Calculations on L21 Co2FeSn with DFT (r2SCAN) yield a NN Co–Fe separation of 2.58 angstrom and a NN Co–Sn separation of 2.58 angstrom.